{"compound": "cubic lead(IV) sulfide", "space_group": "No. 205", "method": "r²SCAN shifted to the HSE06 gap + SOC", "direct contribution to the absorption coefficient at 589 nm [per μm]": 19, "photovoltaic efficiency limit of a 0.5 μm film from direct optical transitions [%]": 28.4}
{"compound": "Ag3CuSe2", "space_group": "I4132", "method": "r²SCAN shifted to the HSE06 gap", "direct contribution to the absorption coefficient at 589 nm [per μm]": 24, "photovoltaic efficiency limit of a 0.5 μm film from direct optical transitions [%]": 15.2}
{"compound": "cubic Ca6Ge2O", "space_group": "No. 225", "method": "r²SCAN shifted to the HSE06 gap", "direct contribution to the absorption coefficient at 589 nm [per μm]": 38, "photovoltaic efficiency limit of a 0.5 μm film from direct optical transitions [%]": 24.0}
{"compound": "cubic Fr2AgBiBr6", "space_group": "No. 225", "method": "r²SCAN+rVV10 shifted to the HSE06 gap", "direct contribution to the absorption coefficient at 589 nm [per μm]": 0.00, "photovoltaic efficiency limit of a 0.5 μm film from direct optical transitions [%]": 1.7}
{"compound": "pyrochlore Lu2V2O7", "method": "r²SCAN+U shifted to the HSE06 gap", "direct contribution to the absorption coefficient at 589 nm [per μm]": 0.00, "photovoltaic efficiency limit of a 0.5 μm film from direct optical transitions [%]": 6.5}
{"compound": "cubic Rb2KMnH6", "space_group": "No. 225", "method": "r²SCAN shifted to the HSE06 gap", "direct contribution to the absorption coefficient at 589 nm [per μm]": 0.00, "photovoltaic efficiency limit of a 0.5 μm film from direct optical transitions [%]": 4.8}
{"compound": "cubic TaCu3Po4", "space_group": "No. 215", "method": "r²SCAN shifted to the HSE06 gap + SOC", "direct contribution to the absorption coefficient at 589 nm [per μm]": 15, "photovoltaic efficiency limit of a 0.5 μm film from direct optical transitions [%]": 16.6}